Simulation summary

LaTiClF₆ in P4/nmm was studied in derived from HSE06, and from the study of self-trapping (r2SCAN, with the carrier's self-interaction removed), with any spin-orbit correction, where its calculated Eg (incl. any SOC shift) − small electron polaron level depth equals 1.62 eV.